Computed values

crystal  space group  functional  CIE 1976 lightness  CIELAB red-green coordinate a*  CIELAB b* (+ yellow, − blue)  colour coordinate C* (CIELAB)
Ni2Ga3  P-3m1, no. 164  r2SCAN meta-GGA  75  -1  0.00  1
Hf6MoAl  I4/mmm, no. 139  r2SCAN meta-GGA  79  2  2  3
Mg14AlBi  Amm2, no. 38  r2SCAN meta-GGA  95  0.00  0.00  0.00
Sr3In  P4/mmm, no. 123  r2SCAN meta-GGA  83  -2  21  21
NiRhZnSn  F-43m  r2SCAN meta-GGA  71  4  3  5
Mg2Pd8Bi  Immm, no. 71  r2SCAN meta-GGA  81  1  4  4
Ba2Au6InGe  C2/m  r2SCAN meta-GGA  81  1  2  2
PrCu2Ge2  I4/mmm, no. 139  r2SCAN meta-GGA  75  4  -1  4
Sc4GaAl3  R-3m  r2SCAN meta-GGA  82  -1  4  4
hcp cadmium  P63/mmc, no. 194  r2SCAN meta-GGA  93  -3  -2  3
La4Pt3Te  P63/mmc, no. 194  r2SCAN meta-GGA  68  32  15  35
Y2Rh3ZnSi4  P-4m2, no. 115  r2SCAN meta-GGA  74  4  7  8
cubic double perovskite strontium chromium rhenium oxide  -  r2SCAN+U  50  2  -16  16
ZrIrGe  Pnma, no. 62  r2SCAN meta-GGA  75  2  3  3
Cu2AuZnAl  P21/m  r2SCAN meta-GGA  87  -1  13  13
CaNi3As2  C2/m, no. 12  r2SCAN meta-GGA  74  1  5  5
AuCu3-type PuPd3  Pm-3m  r2SCAN meta-GGA  74  -2  -4  5
CrPt2Zn  I4/mmm, no. 139  r2SCAN meta-GGA  85  0.00  5  5
Ag9Al2Sn  P4/mmm, no. 123  r2SCAN meta-GGA  91  -1  14  14
NiGe4  I4/mmm, no. 139  r2SCAN meta-GGA  86  -2  5  5
Ca6Au5P  Immm, no. 71  r2SCAN meta-GGA  77  -2  7  7
Heusler Fe2VSn  -  r2SCAN meta-GGA  79  -2  0.00  2
Cu3SbSe4  P-43m, no. 215  r2SCAN meta-GGA  60  5  -7  8
RhIr2  P-3m1, no. 164  r2SCAN meta-GGA  90  -1  0.00  1